Calculated properties

- ordered inverse spinel Mg2TiO4, Li_Mg defect, Wyckoff 4c, x = 0.25, y = 0.25, z = 0.38, in the chemical potential limit that most favors the defect: r2SCAN with HSE06 band edges formation energy (charge 0, Fermi level at VBM) 2.01 eV, formation energy (charge -1, Fermi level at VBM) 3.08 eV
- GaAl3N4 in P-43m, v_N defect, under the most favorable growth conditions for the defect: r2SCAN with HSE06 band edges formation energy (charge +3, Fermi level at VBM) -1.01 eV, formation energy (charge +2, Fermi level at VBM) -0.41 eV, formation energy (charge +1, Fermi level at VBM) 0.48 eV, formation energy (charge 0, Fermi level at VBM) 4.38 eV, formation energy (charge -1, Fermi level at VBM) 8.86 eV, formation energy (charge -2, Fermi level at VBM) 14.02 eV
- Ge(SeO3)2 in Pa-3, H_i defect, under the most favorable growth conditions for the defect: r2SCAN with HSE06 band edges formation energy (charge +1, Fermi level at VBM) -1.72 eV, formation energy (charge 0, Fermi level at VBM) 1.65 eV, formation energy (charge -1, Fermi level at VBM) 5.61 eV
- ilmenite-type LiNbO3, N_O defect, under the most favorable growth conditions for the defect: r2SCAN with HSE06 band edges (remark: further charges may be stable) formation energy (charge +3, Fermi level at VBM) -4.37 eV, formation energy (charge +1, Fermi level at VBM) 1.01 eV, formation energy (charge 0, Fermi level at VBM) 2.97 eV, formation energy (charge -1, Fermi level at VBM) 5.12 eV
- Ba3CdTa2O9 in P-3m1, N on O's site, site 3e at 0.5 0 0, in the growth that favours it most: r2SCAN with HSE06 band edges (remark: further charges may be stable) formation energy (charge +1, Fermi level at VBM) 1.31 eV, formation energy (charge 0, Fermi level at VBM) 2.98 eV, formation energy (charge -1, Fermi level at VBM) 4.91 eV
- Sn7GeO16 in Immm, Sb_Sn defect, 2a site (0, 0, 0), most favorable growth conditions for the defect: r2SCAN with HSE06 band edges (remark: further charges may be stable) formation energy (charge +1, Fermi level at VBM) -2.93 eV
- CsOH·2H2O in Pca21, Sr on Cs's site, site 4a at 0.15 0.4 0.39, in the growth that favours it most: r2SCAN with HSE06 band edges formation energy (charge +1, Fermi level at VBM) -2.17 eV, formation energy (charge 0, Fermi level at VBM) 3.75 eV, formation energy (charge -1, Fermi level at VBM) 9.89 eV
- HgZnS2 in Cm, Hg_Zn defect, 2a site (0.49, 0, 0.48), most favorable growth conditions for the defect: r2SCAN with HSE06 band edges formation energy (charge +2, Fermi level at VBM) 0.29 eV, formation energy (charge 0, Fermi level at VBM) 0.13 eV
- Pb4Zr3TiO12 in P1, Tl_Pb defect, 1a site (0.24, 0.5, 0.74), most favorable growth conditions for the defect: r2SCAN with HSE06 band edges formation energy (charge +1, Fermi level at VBM) 0.04 eV, formation energy (charge -1, Fermi level at VBM) 1.82 eV
- MgHgSi2P4 in I-4, v_P defect, under the most favorable growth conditions for the defect: r2SCAN with HSE06 band edges (remark: further charges may be stable) formation energy (charge -3, Fermi level at VBM) 8.18 eV
- CsMgH3 in R-3m, Zn_Mg defect, 3b site (0, 0, 0.5), in equilibrium with the compound's decomposition products: r2SCAN with HSE06 band edges formation energy (charge +2, Fermi level at VBM) -2.22 eV, formation energy (charge 0, Fermi level at VBM) 1.30 eV, formation energy (charge -1, Fermi level at VBM) 5.71 eV
- Ba2ScO3F in I4mm, H_i defect, under the most favorable growth conditions for the defect: r2SCAN with HSE06 band edges formation energy (charge -1, Fermi level at VBM) 4.73 eV
- CsYCdSe3 in Cmcm, Co_Y defect, under the most favorable growth conditions for the defect: r2SCAN+rVV10 with HSE06 band edges formation energy (charge +3, Fermi level at VBM) 2.01 eV, formation energy (charge +2, Fermi level at VBM) 1.32 eV, formation energy (charge +1, Fermi level at VBM) 1.59 eV, formation energy (charge 0, Fermi level at VBM) 1.63 eV, formation energy (charge -1, Fermi level at VBM) 2.64 eV, formation energy (charge -2, Fermi level at VBM) 5.14 eV
- BiSnSbO6 in P312, interstitial H, in the growth that favours it most: r2SCAN with HSE06 band edges formation energy (charge +1, Fermi level at VBM) -1.52 eV, formation energy (charge -1, Fermi level at VBM) 4.41 eV
- MgHgSn2P4 in I-4, H_i defect, under the most favorable growth conditions for the defect: r2SCAN+rVV10 with HSE06 band edges formation energy (charge +1, Fermi level at VBM) 0.49 eV, formation energy (charge -1, Fermi level at VBM) 2.94 eV
- Pd3P2S8 in P-3m1, Cu_i defect, under the most favorable growth conditions for the defect: r2SCAN+rVV10 with HSE06 band edges formation energy (charge +1, Fermi level at VBM) -0.40 eV, formation energy (charge 0, Fermi level at VBM) 1.58 eV, formation energy (charge -1, Fermi level at VBM) 4.99 eV, formation energy (charge -2, Fermi level at VBM) 7.44 eV
- Sr2LaGaO5 in Fmmm, Ga on La's site, in the growth that favours it most: r2SCAN with HSE06 band edges formation energy (charge +2, Fermi level at VBM) 0.30 eV, formation energy (charge 0, Fermi level at VBM) 1.60 eV, formation energy (charge -1, Fermi level at VBM) 4.78 eV, formation energy (charge -2, Fermi level at VBM) 7.42 eV
- Mg4Se3S in Pmn21, Br_Se defect, 2a site (0, 0.16, 0.62), most favorable growth conditions for the defect: r2SCAN+rVV10 with HSE06 band edges (remark: further charges may be stable) formation energy (charge +1, Fermi level at VBM) -2.24 eV, formation energy (charge -1, Fermi level at VBM) 5.96 eV
- MgS in R3m, v_S defect, 3a site (0, 0, 0.31), most favorable growth conditions for the defect: r2SCAN with HSE06 band edges formation energy (charge +2, Fermi level at VBM) -3.35 eV, formation energy (charge +1, Fermi level at VBM) -0.93 eV, formation energy (charge 0, Fermi level at VBM) 1.53 eV, formation energy (charge -1, Fermi level at VBM) 6.01 eV, formation energy (charge -2, Fermi level at VBM) 11.19 eV
- InGaN2 in I-42d, O on N's site, in equilibrium with the phases into which the crystal would decompose: r2SCAN with HSE06 band edges formation energy (charge +1, Fermi level at VBM) -1.33 eV, formation energy (charge 0, Fermi level at VBM) 0.16 eV
- Cu2BeSiS4 in I-42m, Be_Cu defect, under the most favorable growth conditions for the defect: r2SCAN with HSE06 band edges formation energy (charge +1, Fermi level at VBM) -0.17 eV, formation energy (charge -1, Fermi level at VBM) 4.37 eV
- YBiO4 in P2/c, Y_i defect, in equilibrium with the host's decomposition products: r2SCAN with HSE06 band edges formation energy (charge +3, Fermi level at VBM) -1.08 eV, formation energy (charge +1, Fermi level at VBM) 2.84 eV
- La2SiO5 in P21/c, N_O defect, 4e site at (0.29, 0.07, 0.37), most favorable growth conditions for the defect: r2SCAN with HSE06 band edges formation energy (charge +3, Fermi level at VBM) -2.77 eV, formation energy (charge +2, Fermi level at VBM) -0.98 eV, formation energy (charge 0, Fermi level at VBM) 2.10 eV, formation energy (charge -1, Fermi level at VBM) 4.14 eV
- ZnO, Rh_Zn defect, under the most favorable growth conditions for the defect: r2SCAN with HSE06 band edges formation energy (charge +2, Fermi level at VBM) -0.27 eV, formation energy (charge +1, Fermi level at VBM) 0.85 eV, formation energy (charge 0, Fermi level at VBM) 2.27 eV